Calculated properties

We ran PBEsol on tetragonal WCrSi (I4/mmm, no. 139) and found that its unit cell volume is 170.5 Å³ and its number of atoms in the cell is 12.
When hexagonal BaTl2Bi2 (P63/mmc, no. 194) is calculated with r2SCAN+rVV10, the unit cell volume (Z = 2) is 393.8 Å³ and the volume per atom is 39.38 Å³.
When tetragonal Na2PdTiO4 (I4/mmm, no. 139) is calculated with r2SCAN+U, the unit cell volume (Z = 2) is 190.9 Å³.
We ran r2SCAN+U+rVV10 on trigonal Tl2CuVCl6 (P-3m1, no. 164) and found that its unit cell volume (Z = 1) is 235.9 Å³ and its volume per atom is 23.59 Å³.
We ran r2SCAN on Cd2V2O7 (C2/m) and found that its unit cell volume (22 atoms) is 309.3 Å³.
We ran PBEsol on orthorhombic In2GaN3 (Imm2, no. 44) and found that its unit cell volume is 168.0 Å³ and its number of formula units Z is 2.
When tetragonal MgIrLi2 (I4/mmm, no. 139) is calculated with r2SCAN, the unit cell volume is 116.7 Å³ and the number of atoms in the cell is 8.
We ran r2SCAN on cubic chromium ditelluride (Pa-3, no. 205) and found that its unit cell volume (12 atoms) is 301.0 Å³.
We ran PET-MAD-S 1.6 (machine-learned potential) on monoclinic ordered Rb0.5K0.5AsF4 (C2, no. 5) and found that its unit cell volume (24 atoms) is 426.6 Å³.
We ran r2SCAN+rVV10 on Rb2PdSb2 (Cmcm) and found that its unit cell volume (20 atoms) is 693.8 Å³.
When orthorhombic tin monoxide (Pmn21, no. 31) is calculated with PET-OMat-S+D3(BJ) (machine-learned potential), the unit cell volume is 72.06 Å³, the number of atoms in the cell is 4 and the volume per atom is 18.02 Å³.
When rhombohedral Ti2Co3Sn2 (R3m, no. 160) is calculated with PET-OMat-S (machine-learned potential), the unit cell volume (hexagonal axes, 21 atoms) is 322.4 Å³.
We ran PBEsol on PbSi11 (P3m1) and found that its unit cell volume is 255.3 Å³ and its number of formula units Z is 1.
We ran r2SCAN on tetragonal PbSiAs2 (I-42d, no. 122) and found that its unit cell volume is 403.1 Å³ and its number of formula units Z is 4.
We ran r2SCAN+U on monoclinic Li5CrO4 (P2/m, no. 10) and found that its unit cell volume (10 atoms) is 80.90 Å³ and its volume per atom is 8.090 Å³.
We ran rVV10 on monoclinic Pb2CdO2ICl (Cm, no. 8) and found that its unit cell volume (14 atoms) is 343.0 Å³.
We ran PBE on Zn5SSe2Te2 (R3m) and found that its unit cell volume (hexagonal axes) is 756.3 Å³, its number of formula units Z is 3 and its volume per atom is 25.21 Å³.
When hexagonal SrPtAs (P63/mmc, no. 194) is calculated with AM05, the unit cell volume (Z = 2) is 139.7 Å³ and the volume per atom is 23.29 Å³.
We ran PET-OMat-S (machine-learned potential) on orthorhombic HfPtSi (Pnma, no. 62) and found that its unit cell volume (12 atoms) is 194.4 Å³.
We ran r2SCAN on monoclinic MoIrCuAl3 (P2/m, no. 10) and found that its unit cell volume is 102.6 Å³, its number of formula units Z is 1 and its volume per atom is 17.11 Å³.
We ran r2SCAN on tetragonal YCuF4 (P4/nbm, no. 125) and found that its unit cell volume is 156.7 Å³ and its number of formula units Z is 2.
We ran r2SCAN+rVV10 on orthorhombic Y4OsTe (Pnma, no. 62) and found that its unit cell volume is 634.1 Å³ and its number of formula units Z is 4.
We ran HSE06 on monoclinic BaPbSe3 (C2/m, no. 12) and found that its unit cell volume is 703.3 Å³ and its number of formula units Z is 4.
We ran WC on luzonite-type InGa3P4 (P-43m) and found that its unit cell volume is 171.9 Å³, its number of formula units Z is 1 and its volume per atom is 21.49 Å³.
When monoclinic Pd6Ni (C2/m, no. 12) is calculated with PBEsol, the unit cell volume (14 atoms) is 197.0 Å³.
When rhombohedral rhenium triboride (R-3m, no. 166) is calculated with SCAN+rVV10, the unit cell volume (hexagonal axes, 24 atoms) is 215.6 Å³.
When monoclinic CsCuPTeSe2 (P21/c, no. 14) is calculated with r2SCAN, the unit cell volume (Z = 4) is 744.0 Å³.
We ran r2SCAN on orthorhombic GdIr2B2 (Fddd, no. 70) and found that its unit cell volume (40 atoms) is 587.2 Å³.
We ran r2SCAN on hcp Re (P63/mmc) and found that its unit cell volume is 29.40 Å³ and its number of atoms in the cell is 2.
When tetragonal Cs2K7O3I3 (P4/mmm, no. 123) is calculated with r2SCAN, the unit cell volume is 486.9 Å³ and the number of atoms in the cell is 15.
When rhombohedral Na2ZrI6 (R-3, no. 148) is calculated with r2SCAN+rVV10, the unit cell volume (hexagonal axes, 27 atoms) is 1015 Å³.
We ran r2SCAN on trigonal Mo3Cu2Al3 (P3m1, no. 156) and found that its unit cell volume is 122.6 Å³ and its number of formula units Z is 1.